Simulation summary

At the r2SCAN+rVV10 level, C8H10CoN4O6S2 [P-1] shows a μ_0M of 0.12 T.